Computed values

WTe2 (R3m); r²SCAN+rVV10; bulk modulus 40 GPa
Ba3AgSn3 (C2/m); HSE06 hybrid DFT; computed band gap 0.00 eV
La2AuGa2 (C2/m); r2SCAN meta-GGA; resistivity times mean free path along worst axis 43.7 ×10⁻¹⁶ Ω m²
LiIn2AsS2 (I-4m2); r2SCAN meta-GGA; volume 24.6 Å³/atom